DFT results

Calculations on monoclinic FeMoO4 (space group P2/c, no. 13) with r2SCAN+U yield a minimum Mo–O interatomic distance of 1.78 Å and a minimum Fe–O interatomic distance of 2.04 Å.
With r2SCAN+rVV10 with HSE06 band edges, we obtain for Pnnm CuSe2(010) on I4/mmm RbAgO(110), fit 3 (remark: this method failed a lab check: a barrier's change between two metals on one substrate) a φBn of 2.05 eV and a φBp of 0.833 eV.
With DFT (r2SCAN), we obtain for cubic Hf4NiRh (space group F-43m, no. 216) an elastic shear modulus of 36 GPa and a Young's modulus of 100 GPa.
With DFT (r2SCAN), we obtain for monoclinic BaCaAu (space group P21/c, no. 14) a theoretical SOC-corrected band gap of 0.00 eV.